DFT results

| Formula | Symmetry | Method | Real relative permittivity (n² − k²) at 633 nm | Dielectric loss factor ε″ at 633 nm wavelength |
|---|---|---|---|---|
| intermetallic TiRhPdSn | I-4m2, no. 119 | r2SCAN | 10 | 20 |
| intermetallic Sr3Ag9In2 | Immm, no. 71 | r2SCAN | -14 | 12 |
| intermetallic Sr4YZn5 | P4/mmm, no. 123 | r2SCAN | -5.4 | 12 |
| Li15Si4 (lithium silicide) | I-43d, no. 220 | r2SCAN | 5.0 | 12 |
| intermetallic Sr2Pt4InBi3 | P-4m2, no. 115 | r2SCAN+rVV10 | -4.8 | 16 |
| Rh3Ge2 (rhodium germanide) | P-3m1, no. 164 | r2SCAN | 2.2 | 17 |
| Cr2 Ge1 S4 | Fd-3m, no. 227 | r2SCAN | 6.4 | 6.3 |